Zr₂LaN₃ [P3̄m1] by a learned potential → relative energy of the lowest competing CSP structure (this crystal = 0, both MLIP-relaxed) 18 meV atom⁻¹